rVV10 run on monoclinic C4HAs5 (P21/c, no. 14) finished: conventional cell volume = 678.0 Å³, number of atoms in the cell = 40
r2SCAN run on tetragonal HfSnSi2O8 (I-4m2, no. 119) finished: cell volume (24 atoms) = 256.7 Å³
r2SCAN run on hexagonal TiZnGa (P63/mmc, no. 194) finished: cell volume (6 atoms) = 90.38 Å³, volume per atom = 15.06 Å³
SevenNet-0 (machine-learned potential) run on In4NAs3 (Pmm2) finished: volume of the unit cell (Z = 1) = 207.4 Å³
r2SCAN+SOC run on orthorhombic W4SiGe7 (Imm2, no. 44) finished: cell volume V = 356.6 Å³, number of formula units Z = 2
r2SCAN run on monoclinic BaSr6Ag2 (C2/m, no. 12) finished: conventional cell volume = 889.4 Å³, number of formula units Z = 2
PBE run on hexagonal Nb4SnB4S (P-6m2, no. 187) finished: conventional cell volume = 127.7 Å³, number of formula units Z = 1
r2SCAN run on K6AlAs2 (Ibam) finished: unit-cell volume (Z = 4) = 1753 Å³
PBEsol run on rhombohedral Sn2Si3Ge5 (R3m, no. 160) finished: unit cell volume (hexagonal axes) = 723.9 Å³, number of atoms in the cell = 30
PBEsol run on Nb3HfO8 (C222) finished: cell volume V (24 atoms) = 293.1 Å³
rigid-ion Morse (force field) run on ZrTiO4 (Pmn21) finished: unit-cell volume (12 atoms) = 150.0 Å³
r2SCAN run on orthorhombic PbBeSSe (Pmm2, no. 25) finished: unit cell volume (4 atoms) = 97.72 Å³, volume per atom = 24.43 Å³
r2SCAN run on triclinic SnC7Si4 (P1, no. 1) finished: conventional cell volume = 153.9 Å³, number of atoms in the cell = 12
PET-OMAD-S (machine-learned potential) run on rhombohedral BaPd2Au (R-3m, no. 166) finished: volume of the conventional unit cell (hexagonal axes) = 288.1 Å³, number of formula units Z = 3
PET-OMat-S (machine-learned potential) run on MgHfNi2 (P4/mmm) finished: cell volume (4 atoms) = 60.18 Å³
SevenNet-0 (machine-learned potential) run on calcite-type InBO3 (R-3c, no. 167) finished: unit-cell volume (hexagonal axes) = 326.7 Å³, number of atoms in the cell = 30
PBEsol run on orthorhombic Ge2Si (Imm2, no. 44) finished: cell volume V = 261.1 Å³, number of atoms in the cell = 12, volume per atom = 21.76 Å³
MS2 run on rock-salt MnS finished: volume of the conventional unit cell = 136.4 Å³, number of atoms in the cell = 8
PBEsol run on orthorhombic Lu6Zn5Si (Cmmm, no. 65) finished: unit cell volume = 478.0 Å³, number of atoms in the cell = 24
LDA run on CdZnO2 (R3m) finished: volume of the conventional unit cell (hexagonal axes, 12 atoms) = 161.0 Å³
PBEsol run on tetragonal SrPt2PbGe (P4/nmm, no. 129) finished: unit cell volume = 217.1 Å³, number of formula units Z = 2
r2SCAN run on LaNi (Cmcm) finished: unit cell volume = 181.9 Å³, number of atoms in the cell = 8, volume per atom = 22.74 Å³
LDA run on rhombohedral CsAgF2 (R-3m, no. 166) finished: unit cell volume (hexagonal axes) = 314.6 Å³, number of atoms in the cell = 12
PBEsol run on B2 AuZn finished: volume of the conventional unit cell (Z = 1) = 30.66 Å³
PBE run on CrB-type CaSi finished: unit cell volume (Z = 4) = 190.8 Å³
r2SCAN run on hexagonal GeS (P63/mmc, no. 194) finished: unit cell volume (4 atoms) = 80.73 Å³
r2SCAN+U run on triclinic NaLi2CoF6 (P1, no. 1) finished: cell volume = 107.6 Å³, number of formula units Z = 1
PBE run on LiSb (P21/c) finished: volume of the conventional unit cell = 379.5 Å³, number of atoms in the cell = 16, volume per atom = 23.72 Å³
r2SCAN run on monoclinic Sc2InN3 (P2/m, no. 10) finished: unit cell volume (12 atoms) = 142.7 Å³
PBEsol run on orthorhombic Mg4La2PtAg (Amm2, no. 38) finished: volume of the unit cell (Z = 2) = 377.6 Å³, volume per atom = 23.60 Å³
rSCAN run on trigonal VMoN2 (P-3m1, no. 164) finished: volume of the conventional unit cell (Z = 1) = 37.03 Å³
r2SCAN run on orthorhombic VMoB2 (Pmc21, no. 26) finished: cell volume V (Z = 2) = 77.36 Å³